{"compound": "MgRuGe4", "space_group": "I4/mcm, tetragonal", "method": "DFT-r2SCAN", "average interband ε₂ between 800 and 2500 nm": 21}
{"compound": "NbSe3", "space_group": "P21/m, monoclinic", "method": "r2SCAN+rVV10", "average interband ε₂ between 800 and 2500 nm": 7.0}
{"compound": "Nb2ZnIn", "space_group": "I4/mmm, tetragonal", "method": "DFT-r2SCAN", "average interband ε₂ between 800 and 2500 nm": 33}
{"compound": "Y3ScTe4", "space_group": "Cmmm, orthorhombic", "method": "r2SCAN+rVV10", "average interband ε₂ between 800 and 2500 nm": 4.4}
{"compound": "Y2Pt9In", "space_group": "P4/mmm, tetragonal", "method": "DFT-r2SCAN", "average interband ε₂ between 800 and 2500 nm": 34}
{"compound": "TaV2N", "space_group": "C2/m, monoclinic", "method": "DFT-r2SCAN", "average interband ε₂ between 800 and 2500 nm": 41}
{"compound": "Au8Ga", "space_group": "I4/mmm, tetragonal", "method": "DFT-r2SCAN", "average interband ε₂ between 800 and 2500 nm": 34}
{"compound": "Pd8InGa2", "space_group": "Immm, orthorhombic", "method": "DFT-r2SCAN", "average interband ε₂ between 800 and 2500 nm": 35}
{"compound": "Sc5GeTe4", "space_group": "I4/m", "method": "DFT-r2SCAN", "average interband ε₂ between 800 and 2500 nm": 7.3}
{"compound": "AgAu14Sn", "space_group": "P4/mmm, tetragonal", "method": "DFT-r2SCAN", "average interband ε₂ between 800 and 2500 nm": 32}
{"compound": "Ca2Rh5AlSi2", "space_group": "P4/mbm, tetragonal", "method": "DFT-r2SCAN", "average interband ε₂ between 800 and 2500 nm": 31}
{"compound": "Ni2CuZn", "space_group": "P4/mmm", "method": "DFT-r2SCAN", "average interband ε₂ between 800 and 2500 nm": 43}